Simulation summary

r²SCAN+rVV10 gives Sb8S3 (R-3m) a per-atom electron population of the occupied Sb(5s) states of 1.8, an antimony 5s band centre (filled states only, Fermi level at zero) of -9.28 eV, a per-atom electron population of the occupied Sb(5p) states of 3.0, an antimony 5p band centre (filled states only, Fermi level at zero) of -3.69 eV, a per-atom electron population of the occupied S(3p) states of 4.6 and a sulfur 3p band centre (filled states only, Fermi level at zero) of -3.91 eV.